DFT results

rMS-RPBEl predicts that RuMn (P4/mmm, No. 123) has a conventional cell volume (Z = 1) of 25.50 Å³.